Q: What does DFT-PBEsol give for rock-salt yttrium monoselenide in Fm-3m, No. 225?
A: The unit cell volume is 184.3 Å³, the number of formula units Z is 4 and the volume per atom is 23.03 Å³.

Task: estimate the DFT-r2SCAN result for Ca2LuNbO6 in P21/c.
Answer: unit-cell volume (20 atoms) 255.6 Å³ and volume per atom 12.78 Å³

Q: What does PET-OMat-S (machine-learned potential) give for Mg4As2N in I4/mmm, No. 139?
A: The unit-cell volume (14 atoms) is 241.9 Å³.

Task: estimate the DFT-PBEsol result for Mg3Cd4Se7 in R3m, No. 160.
Answer: cell volume (hexagonal axes) 1146 Å³ and number of formula units Z 3